Computed values

Crystal	Symmetry	Method	Unit-cell volume [Å³]	Number of formula units Z
rock salt vanadium monohydride	Fm$\bar{3}$m	MACE-MPA-0 (machine-learned potential)	63.10	4